{"formula": "tetragonal MgZnO2", "sg": "P4/mmm, No. 123", "case": "under +3% shear between [001] and [100]", "xc": "r2SCAN", "strain energy [meV/atom]": 3.284, "shear stress τ [GPa]": 3.679}
{"formula": "cubic Sc4Ni7Si6", "sg": "Im-3m, No. 229", "xc": "PBE", "incompressibility [GPa]": 136}
{"formula": "orthorhombic WIrPt", "sg": "Pnma, No. 62", "xc": "r2SCAN", "D_calc [g cm⁻³]": 21.19, "formation energy with respect to competing phases [meV/atom]": 75, "crystal binding energy relative to isolated atoms [eV per atom]": 7.21, "DOS at E_F [per eV per atom]": 0.69}
{"formula": "Sr2ScIn3O8", "sg": "Pmn21", "xc": "an optimally tuned hybrid (PBE-based)", "tuned fraction of short-range exact exchange [%]": 23.7, "spread of the Wannier function used for tuning [Å²]": 1.25}
{"formula": "orthorhombic NaNbV2O8", "sg": "Pmn2_1, No. 31", "xc": "r²SCAN+rVV10", "D_calc [g cm⁻³]": 3.82, "formation energy with respect to competing phases [meV/atom]": 30, "crystal binding energy relative to isolated atoms [eV per atom]": 6.00}
{"formula": "tetragonal Al2AsSb", "sg": "P-4m2, No. 115", "case": "-2% (001) biaxial strain", "xc": "PBEsol", "min. optical phonon freq. at Γ (imag. as negative) [1/cm]": 71.11}
{"formula": "trigonal HgCdS2", "sg": "P3m1, No. 156", "xc": "PBE", "polycrystalline shear modulus in the Voigt-Reuss-Hill approximation [GPa]": 16.36, "Young's modulus E in the Hill approximation [GPa]": 44.43, "C11 [GPa]": 75.87, "C12 [GPa]": 44.43, "C13 [GPa]": 36.21}
{"formula": "SrLaBr5", "sg": "P21/m", "xc": "r²SCAN+rVV10", "D_calc [g cm⁻³]": 4.39, "formation energy with respect to competing phases [meV/atom]": 82, "crystal binding energy relative to isolated atoms [eV per atom]": 4.21}
{"formula": "trigonal Li2TeI6", "sg": "P-31m, No. 162", "xc": "r²SCAN+rVV10", "ΔH_f [eV per atom]": -0.70}
{"formula": "WSSe", "case": "2D form, 2L, θ = 180°, Se atop S", "xc": "PET-OMat-S+D3(BJ) (machine-learned potential)", "binding energy per unit area between the two layers [J m⁻²]": 0.401}
{"formula": "tetragonal Li2EuGeS4", "sg": "I-42m, No. 121", "xc": "r2SCAN", "D_calc [g cm⁻³]": 3.70, "formation energy with respect to competing phases [meV/atom]": -22, "crystal binding energy relative to isolated atoms [eV per atom]": 4.04, "experiment": "density 3.694 g/cm³ (tetragonal, 173 K, calculated from X-ray cell)"}
{"formula": "hieratite (potassium hexafluorosilicate)", "xc": "r²SCAN, of the electrons alone, at long wavelengths", "real part of the refractive index": 1.360, "birefringence Δn": 0.000, "experiment": "refractive index 1.339 (single crystal, at 589 nm, 298 K)"}
{"formula": "orthorhombic HoAu", "sg": "Cmcm, No. 63", "xc": "PBE", "D_calc [g cm⁻³]": 12.68, "formation energy with respect to competing phases [meV/atom]": -86, "DOS at E_F [per eV per atom]": 0.69}
{"formula": "tetragonal ScSiS", "sg": "P4/nmm, No. 129", "xc": "PBEsol", "net magnetization [μ_B/atom]": 0.00}
{"formula": "tetragonal niobium oxytrifluoride", "sg": "I-4, No. 82", "xc": "r²SCAN+rVV10", "atomic volume [Å^3/atom]": 13.4}
{"formula": "monoclinic Na2TiO3", "sg": "C2/m, No. 12", "xc": "r2SCAN", "theoretical E_g [eV]": 3.36}
{"formula": "monoclinic chromium dioxide", "sg": "C2/m, No. 12", "case": "element: Li", "xc": "r²SCAN+U", "mean binding energy of Li in the voids [eV per atom]": 3.88, "mean voltage on filling with Li [V]": 3.88, "swelling on filling with Li [%]": 5.3, "energy above rivals once filled with Li [meV per atom]": 18, "mean voltage of filling it with Li [V]": 3.88}
{"formula": "monoclinic WMoGe2Si2", "sg": "Cm, No. 8", "case": "-2% (010) biaxial strain", "xc": "PBE", "theoretical E_g [eV]": 0.00}
{"formula": "SrSnO3", "sg": "R-3", "xc": "HSE06", "theoretical E_g [eV]": 4.57, "experiment": "SrSnO3 (perovskite, Pnma): optical gap 4.06 eV"}
{"formula": "tetragonal HfZrN2", "sg": "P4/mmm, No. 123", "xc": "PBEsol", "D_calc [g cm⁻³]": 10.66, "average distance from each atom to its closest neighbor [angstrom]": 2.262, "lattice parameter a [angstrom]": 3.202, "c-axis lattice parameter [angstrom]": 4.524, "average nearest-neighbor distance at the 6-coordinate N site [angstrom]": 2.264}
{"formula": "hexagonal BaSrTh2N4", "sg": "P-6m2, No. 187", "xc": "r²SCAN+rVV10", "lowest Γ-point optical vibrational wavenumber [1/cm]": 43, "top of the phonon spectrum at Γ with the LO–TO correction applied [1/cm]": 508, "mean infrared-active phonon frequency [1/cm]": 194}
{"formula": "GaP with 35% GaAs, doped with 10^16 cm⁻³ Zn, grown at 1000 °C with anion share 0.45", "xc": "r²SCAN", "remark": "in holes, at the solubility limit", "common logarithm of the doping limit per cubic centimetre": 20.49}
{"formula": "tetragonal CsCeNb2O7", "sg": "P4/mmm, No. 123", "xc": "r2SCAN", "net magnetization [μ_B/atom]": 0.00}
{"formula": "monoclinic europium oxysulfate", "sg": "C2/c, No. 15", "xc": "r2SCAN", "remark": "the magnetic order is undecided", "net magnetization [μ_B/atom]": 1.33}